First-principles data

crystal	symmetry	method	result
triclinic Zr3HfO8	P1	Boltzmann equation in the hybrid HSE06	relative weight of the Wigner coherence term in κ_lat at 300 K (BTE with the HSE06 hybrid functional) 6.00 %; ratio of κ_L along the most conductive direction to that along the least conductive at 300 K (Boltzmann transport, HSE06) 1.17; smallest eigenvalue of κ_lat (HSE06, phonon BTE, T = 300 K) 7.54 W/(m·K); average phonon broadening relative to mode frequency at 300 K from the BTE with the HSE06 hybrid functional 1.90 %; average lattice thermal conductivity at 300 K from the Boltzmann transport equation (HSE06) 8.07 W/(m·K); directionally averaged HSE06 κ_L at 300 K with 20 nm grains 3.5 W/(m·K)
cubic ZrSr6O8	Fm-3m	Boltzmann equation in the hybrid HSE06	relative weight of the Wigner coherence term in κ_lat at 300 K (BTE with the HSE06 hybrid functional) 8.16 %; ratio of κ_L along the most conductive direction to that along the least conductive at 300 K (Boltzmann transport, HSE06) 1.00; smallest eigenvalue of κ_lat (HSE06, phonon BTE, T = 300 K) 4.47 W/(m·K); mean phonon Γ/ω (HSE06, 300 K) 2.8 %; directionally averaged HSE06 κ_L at 300 K 4.47 W/(m·K)